Calculated properties

hexagonal Mo3InSe3 (space group No. 176) was studied in LDA, where its volume of the conventional unit cell equals 288.7 Å³ and its number of formula units Z equals 2.

orthorhombic Ag5InSn2 (space group No. 25) was studied in LDA, where its cell volume V equals 150.8 Å³ and its number of atoms in the cell equals 8.